1. monoclinic AlIn₆As₂Sb₅ [Cm, No. 8], neutral point defect Va_{In} (site 3 of 6), calculated in a cell of 42 atoms: rev-vdW-DF2 (remark: doubtful: the moment doesn't fit the electron count, so bands are partly filled on this k-mesh) M_tot per cell 0.554 μ_B, largest atomic spin magnetic moment 0.042 μ_B
2. LaSiBO5 [P31], N on O's site, site 3a at 0.33 0.14 0.31: DFT-HSE06 (+/0) charge transition level above the VBM 0.63 eV, (+/0) charge transition level below the CBM 6.55 eV, (0/-) charge transition level above the VBM 1.89 eV, (0/-) charge transition level below the CBM 5.29 eV
3. Sr6FeCoC8 [P-1]: PET-OMat-S (machine-learned potential) Voigt–Reuss–Hill shear modulus 24.99 GPa, Young's modulus (Voigt–Reuss–Hill average) 64.46 GPa, Poisson's ratio (Hill) 0.290, speed of sound (longitudinal, polycrystalline) 4.498 km/s, polycrystalline shear wave velocity 2.447 km/s, Debye temperature from elastic wave velocities 308.3 K
4. monoclinic Li₄CoMn₃P₄O₁₆ [Pm, No. 6]: r2SCAN+U volumetric mass density 3.53 g cm⁻³, formation energy ΔE_cp relative to the most competing phases 2 meV atom⁻¹
5. tetragonal AgLaOSe [P4/nmm, No. 129], absolute temperature 300 K: DFT-r2SCAN ω at 50% κ_ph accumulation 113 1/cm, ω at 90% κ_ph accumulation 377 1/cm
6. monoclinic InSr₃Ba [P2₁/c, No. 14]: DFT-r2SCAN formation energy from the elements -0.2 eV/atom
7. tetragonal Mg₂BaSi₂ [I4/mmm, No. 139]: DFT-r2SCAN colour parameter L* 74, redness (a*) 1, CIELAB b* -1, colour coordinate C* (CIELAB) 1
8. Tl2HgZrCl6 [R3]: r2SCAN+rVV10 average electron effective mass 6.20 m_0